formula  method  remark  result
zinc-blende BN(110)/Sc$_{2}$O$_{3}$(110) interface  r2SCAN+rVV10 with HSE06 band edges  -  ΔE$_{v}$ (BN relative to Sc$_{2}$O$_{3}$) 1.47 eV; ΔE$_{c}$ (BN relative to Sc$_{2}$O$_{3}$) 1.57 eV
SrMg$_{2}$As$_{2}$(10$\bar{1}$1)/zinc-blende BN(110) interface  r2SCAN+rVV10 with HSE06 band edges  -  ΔE$_{v}$ (SrMg$_{2}$As$_{2}$ relative to BN) 3.28 eV; ΔE$_{c}$ (SrMg$_{2}$As$_{2}$ relative to BN) -0.65 eV
cubic Tl₂PtCl₆(111)/cubic Si(111) stack  r2SCAN+rVV10 with HSE06 band edges  -  ΔE$_{v}$ (Tl$_{2}$PtCl$_{6}$ relative to Si) -0.939 eV; ΔE$_{c}$ (Tl$_{2}$PtCl$_{6}$ relative to Si) 0.506 eV
BaZnO$_{2}$(01$\bar{1}$2)/PbS(100) interface  r2SCAN+rVV10 with HSE06 band edges  -  ΔE$_{v}$ (BaZnO$_{2}$ relative to PbS) -1.75 eV
I-42m Cu2CdGeTe4(001) on Fm-3m MnO(100)  r2SCAN+rVV10 with HSE06 band edges  -  ΔE$_{v}$ (Cu$_{2}$CdGeTe$_{4}$ relative to MnO) 0.950 eV; ΔE$_{c}$ (Cu$_{2}$CdGeTe$_{4}$ relative to MnO) -1.53 eV
MnF$_{2}$(100)/BaTe(100) interface  r2SCAN+rVV10 with HSE06 band edges  -  ΔE$_{v}$ (MnF$_{2}$ relative to BaTe) -1.54 eV; ΔE$_{c}$ (MnF$_{2}$ relative to BaTe) 1.24 eV
Bi$_{2}$Se$_{3}$O$_{10}$(100)/Y$_{3}$GaO$_{6}$(110) interface  r2SCAN+rVV10 with HSE06 band edges  -  ΔE$_{v}$ (Bi$_{2}$Se$_{3}$O$_{10}$ relative to Y$_{3}$GaO$_{6}$) -0.82 eV
RbSmO$_{2}$(0001)/LiAlSi(100) interface  r2SCAN+rVV10 with HSE06 band edges  4f levels left out  ΔE$_{v}$ (RbSmO$_{2}$ relative to LiAlSi) -0.341 eV; ΔE$_{c}$ (RbSmO$_{2}$ relative to LiAlSi) 4.08 eV
Bi$_{2}$O$_{2}$S(110)/BaF$_{2}$(111) interface  r2SCAN+rVV10 with HSE06 band edges  -  ΔE$_{v}$ (Bi$_{2}$O$_{2}$S relative to BaF$_{2}$) 4.08 eV
SiC(110) (F$\bar{4}$3m)/KZnF$_{3}$(100) interface  r2SCAN+rVV10 with HSE06 band edges  -  ΔE$_{v}$ (SiC relative to KZnF$_{3}$) 3.96 eV; ΔE$_{c}$ (SiC relative to KZnF$_{3}$) -0.189 eV
I4/mcm RbN3(112) on P4/nmm LaOBr(001)  r2SCAN+rVV10 with HSE06 band edges  -  ΔE$_{v}$ (RbN$_{3}$ relative to LaOBr) 1.38 eV; ΔE$_{c}$ (RbN$_{3}$ relative to LaOBr) 1.91 eV
Cmc21 Ca3Ti2O7(100) on Cmc21 ZrGeTe4(010)  r2SCAN+rVV10 with HSE06 band edges  -  ΔE$_{v}$ (Ca$_{3}$Ti$_{2}$O$_{7}$ relative to ZrGeTe$_{4}$) -1.54 eV; ΔE$_{c}$ (Ca$_{3}$Ti$_{2}$O$_{7}$ relative to ZrGeTe$_{4}$) 1.85 eV
YN(100)/tetragonal BaTiO$_{3}$(100) interface  r2SCAN+rVV10 with HSE06 band edges  -  ΔE$_{v}$ (YN relative to BaTiO$_{3}$) 1.24 eV; ΔE$_{c}$ (YN relative to BaTiO$_{3}$) -0.980 eV
CuGaS$_{2}$(110)/Si$_{3}$Ge(112) [diamond structure (110)] interface  HSE06 hybrid DFT  not checked against measurements  ΔE$_{v}$ (CuGaS$_{2}$ relative to Si$_{3}$Ge) -0.90 eV; ΔE$_{c}$ (CuGaS$_{2}$ relative to Si$_{3}$Ge) 0.45 eV
InSb(100)/SrS(100) interface  r2SCAN+rVV10 with HSE06 band edges  -  ΔE$_{v}$ (InSb relative to SrS) 1.94 eV; ΔE$_{c}$ (InSb relative to SrS) -1.39 eV
Fm-3m Na2O(111) on P-3m1 Cs2PtC2(10-10)  r2SCAN+rVV10 with HSE06 band edges  -  ΔE$_{v}$ (Na$_{2}$O relative to Cs$_{2}$PtC$_{2}$) -1.22 eV; ΔE$_{c}$ (Na$_{2}$O relative to Cs$_{2}$PtC$_{2}$) 0.856 eV
F-43m ZnSe(110) on Fm-3m Li2S(110)  r2SCAN+rVV10 with HSE06 band edges  -  ΔE$_{v}$ (ZnSe relative to Li$_{2}$S) 1.21 eV; ΔE$_{c}$ (ZnSe relative to Li$_{2}$S) -0.769 eV
I41/amd TiO2(101) on Fm-3m PbSe(110)  r2SCAN+rVV10 with HSE06 band edges  -  ΔE$_{v}$ (TiO$_{2}$ relative to PbSe) -3.42 eV
ferroelectric orthorhombic HfO$_{2}$(210)/NaNO$_{3}$(10$\bar{1}$1) interface  r2SCAN+rVV10 with HSE06 band edges  -  ΔE$_{v}$ (HfO$_{2}$ relative to NaNO$_{3}$) 0.74 eV; ΔE$_{c}$ (HfO$_{2}$ relative to NaNO$_{3}$) 1.65 eV
RuAl$_{2}$(001)/PtF$_{4}$(010) interface  r2SCAN+rVV10 with HSE06 band edges  -  ΔE$_{v}$ (RuAl$_{2}$ relative to PtF$_{4}$) 2.40 eV; ΔE$_{c}$ (RuAl$_{2}$ relative to PtF$_{4}$) -0.30 eV
V$_{2}$O$_{5}$(001)/Li$_{2}$CeP$_{2}$(0001) interface  r2SCAN+rVV10 with HSE06 band edges  -  ΔE$_{v}$ (V$_{2}$O$_{5}$ relative to Li$_{2}$CeP$_{2}$) -1.90 eV; ΔE$_{c}$ (V$_{2}$O$_{5}$ relative to Li$_{2}$CeP$_{2}$) -0.50 eV
orthorhombic AlInN₂(010) [wurtzite (10-10)]/rhombohedral BaSnF₆(112̄0) stack  r2SCAN+rVV10 with HSE06 band edges  -  ΔE$_{v}$ (AlInN$_{2}$ relative to BaSnF$_{6}$) 5.24 eV; ΔE$_{c}$ (AlInN$_{2}$ relative to BaSnF$_{6}$) 0.00354 eV
Ca$_{4}$As$_{2}$O(001)/SrS$_{2}$(001) interface  r2SCAN+rVV10 with HSE06 band edges  -  ΔE$_{v}$ (Ca$_{4}$As$_{2}$O relative to SrS$_{2}$) 1.12 eV; ΔE$_{c}$ (Ca$_{4}$As$_{2}$O relative to SrS$_{2}$) 0.61 eV
hexagonal ZnS(10$\bar{1}$0)/tetragonal PbTiO$_{3}$(100) interface  r2SCAN+rVV10 with HSE06 band edges  -  ΔE$_{v}$ (ZnS relative to PbTiO$_{3}$) 0.517 eV; ΔE$_{c}$ (ZnS relative to PbTiO$_{3}$) 1.10 eV
P-3m1 MgCl2(0001) on F-43m GaAs(110)  r2SCAN+rVV10 with HSE06 band edges  -  ΔE$_{v}$ (MgCl$_{2}$ relative to GaAs) -3.83 eV; ΔE$_{c}$ (MgCl$_{2}$ relative to GaAs) 1.87 eV
PbZrO$_{3}$(011)/BaMg$_{2}$Sb$_{2}$(10$\bar{1}$1) interface  r2SCAN+rVV10 with HSE06 band edges  -  ΔE$_{v}$ (PbZrO$_{3}$ relative to BaMg$_{2}$Sb$_{2}$) -2.50 eV; ΔE$_{c}$ (PbZrO$_{3}$ relative to BaMg$_{2}$Sb$_{2}$) -0.14 eV
Fm-3m PbSe(100) on 6H SiC(10-10)  r2SCAN+rVV10 with HSE06 band edges  -  ΔE$_{v}$ (PbSe relative to SiC) 1.29 eV
P4/nmm PrSF(001) on P4/nmm LaOF(001)  r2SCAN+rVV10 with HSE06 band edges  4f levels left out  ΔE$_{v}$ (PrSF relative to LaOF) 1.07 eV; ΔE$_{c}$ (PrSF relative to LaOF) -3.25 eV
Ge(110)/InGaAs$_{2}$(100) [zincblende (110)] interface  r2SCAN+rVV10  not checked against measurements  ΔE$_{v}$ (Ge relative to InGaAs$_{2}$) 0.38 eV; ΔE$_{c}$ (Ge relative to InGaAs$_{2}$) 0.51 eV
MgO(100)/Ge$_{2}$Sb$_{2}$Te$_{5}$(0001) interface  r2SCAN+rVV10 with HSE06 band edges  -  ΔE$_{v}$ (MgO relative to Ge$_{2}$Sb$_{2}$Te$_{5}$) -1.65 eV; ΔE$_{c}$ (MgO relative to Ge$_{2}$Sb$_{2}$Te$_{5}$) 4.71 eV
HfSe$_{3}$(101)/trigonal Si$_{3}$N$_{4}$(10$\bar{1}$0) interface, fit 2  r2SCAN+rVV10 with HSE06 band edges  -  ΔE$_{v}$ (HfSe$_{3}$ relative to Si$_{3}$N$_{4}$) 1.35 eV; ΔE$_{c}$ (HfSe$_{3}$ relative to Si$_{3}$N$_{4}$) -3.97 eV
Pa-3 ZnSe2(100) on P4/nmm LaOF(001)  r2SCAN+rVV10 with HSE06 band edges  -  ΔE$_{v}$ (ZnSe$_{2}$ relative to LaOF) 2.32 eV; ΔE$_{c}$ (ZnSe$_{2}$ relative to LaOF) -2.42 eV